Calculated properties

ZnAl2Se2S2 [C2], at 600 K by r²SCAN => phonon thermal conductivity along the a axis 4.4 W/m-K, κ_lat (b axis) 5.7 W/m-K, c-axis lattice thermal conductivity 4.8 W/m-K
Al₀.₅₆₂₅Ga₀.₄₃₇₅As₀.₃₁₂₅P₀.₆₈₇₅/GaAs heterostructure on GaAs(001) by HSE06 + spin-orbit coupling => barrier height for electrons going from the first layer to the second layer -0.012 eV, barrier height for holes going from the first layer to the second layer -0.514 eV, calculated band gap of the first layer 1.830 eV, calculated band gap of the second layer 1.304 eV